First-principles data

Q: What does PBEsol give for orthorhombic ordered Al0.75Ga0.25Sb0.5As0.5 (space group Cmm2, orthorhombic) (+1.2% biaxial strain in the (001) plane)?
A: The harmonic mean of the directional hole effective masses is 0.156 m_e, the E(ε) − E(0) is 2.063 meV atom⁻¹ and the direction-averaged in-plane stress σip (positive for tension) is 1.075 GPa.